[DFT-HSE06] Ra4ZrTi2SnO12 (P63mc): unit-cell volume = 576.4 Å³, number of formula units Z = 2, volume per atom = 14.41 Å³